{"compound": "tetragonal calcium fluoride", "space_group": "I4/mmm, No. 139", "method": "r²SCAN", "D_calc [g/cm^3]": 3.67, "E_coh per atom [eV atom⁻¹]": 5.14, "experimental value": "CaF2 (Fm-3m): cohesive energy = 370.6 kcal/mol; CaF2 (fluorite, Fm-3m): density = 3.2 g/cm³"}
{"compound": "Tl2Sr2O5", "space_group": "Ima2", "system": "start: HSE06", "method": "G0W0 from HSE06", "smallest direct quasiparticle gap from G0W0 on top of HSE06 [eV]": 0.91, "G0W0 offset of the lowest direct gap above the band gap (HSE06 starting point) [eV]": 0.00}
{"compound": "NiAu2Zn", "space_group": "P4mm", "method": "r²SCAN", "ΔE_f [eV atom⁻¹]": -0.1}
{"compound": "tetragonal Co6GeSi", "space_group": "P4/mmm, No. 123", "method": "r²SCAN", "average Bader charge of Co [e]": -0.03, "average Bader charge of Ge [e]": 0.00, "average Bader charge of Si [e]": 0.19}
{"compound": "rhombohedral Cs2K2CdSb2", "space_group": "R-3m, No. 166", "method": "r2SCAN+rVV10", "ΔE_f [eV atom⁻¹]": -0.5}
{"compound": "Ge0.36Si0.17As0.16Te0.31 glass", "method": "r2SCAN+rVV10", "remark": "a learned potential made the glass; this method failed its lab check; its conductivities tend to be low", "thermal conductivity at room temperature from Allen-Feldman theory [W m-1 K-1]": 0.177, "thermal diffusivity α at room temperature [mm²/s]": 0.127}
{"compound": "BaSrNF", "space_group": "R3m", "method": "r²SCAN", "valence-band hole effective mass within the ab plane [m_e]": 8.2}
{"compound": "monoclinic Ba6Pt2P", "space_group": "C2/m, No. 12", "method": "r2SCAN+rVV10", "theoretical E_gap with SO coupling [eV]": 0.00}
{"compound": "orthorhombic FeAl2", "space_group": "Fddd, No. 70", "method": "r²SCAN", "rms displacement of Fe along the a axis at 298 K [Å]": 0.067, "root-mean-square displacement of iron atoms along b at 298 K [Å]": 0.064, "square root of the c-axis mean-square displacement (MSD) of Fe at 298 K [Å]": 0.060, "rms displacement of Al along the a axis at 298 K [Å]": 0.075, "root-mean-square displacement of aluminum atoms along b at 298 K [Å]": 0.080, "square root of the c-axis mean-square displacement (MSD) of Al at 298 K [Å]": 0.071}
{"compound": "RuAl(110) coating on β-gallia-structured Al2O3(100)", "method": "r2SCAN+rVV10 with HSE06 band edges", "E_c − E_F at the interface [eV]": 2.73}
{"compound": "orthorhombic Sc3IrC4", "space_group": "Immm, No. 71", "system": "n-type conduction", "method": "r2SCAN with spin–orbit coupling", "remark": "The undoped crystal's own electrons and holes change the coefficient by 10 μV/K or more up to 10²¹ per cm³ at 300 K, up to 10²¹ at 600 K and up to 10²¹ at 900 K, and the second set's often at heavier doping and lower temperature too. Those values, of which some even have their sign reversed, hang on the overlap, and on giving electrons and holes the same relaxation time. r2SCAN can close a real gap", "Seebeck coefficient S at room temperature and doping concentration 1e+18 cm⁻³ [μV K⁻¹]": 8, "Seebeck coefficient S at room temperature and doping concentration 1e+19 cm⁻³ [μV K⁻¹]": 8, "Seebeck coefficient S at room temperature and doping concentration 1e+20 cm⁻³ [μV K⁻¹]": 8, "Seebeck coefficient S at room temperature and doping concentration 1e+21 cm⁻³ [μV K⁻¹]": 9}
{"compound": "CaAu8", "space_group": "I4/mmm", "method": "r²SCAN", "density of electronic states at ε_F [per eV per atom]": 0.33}